Simulation summary

- CsO₄I (space group I4₁/amd, #141): HSE06 energy of formation -0.63 eV per atom
- Be₃(AsO₄)₂·2H₂O (space group C2/c, #15): r2SCAN mean Bader charge (Be) 1.77 e, mean Bader charge (H) 0.65 e, mean Bader charge (As) 2.89 e, mean Bader charge (O) -1.37 e